compound & symmetry & theory & result \\
\hline
Heusler FeCo2Ge & Fm-3m & MS-PBEl & volume of the unit cell (16 atoms) 185.7 Å³ \\
CuO$_2$Sc & C2/m & LDA+U & volume of the unit cell (Z = 2) 97.18 Å³ \\